Simulation summary

## monoclinic Pd₂AuBi₂ (C2/m, No. 12)
r2SCAN results
Drude plasma energy ħΩ_p: 4.65 eV
rms band velocity at the Fermi level: 6.31 ×10⁵ m/s
resistivity–mean free path product (ρλ): 15.2 ×10⁻¹⁶ Ω m²
lowest plasma frequency ωp: 4.47 eV
ωp,max: 4.98 eV
ρλ along the most favorable axis: 13.1 ×10⁻¹⁶ Ω m²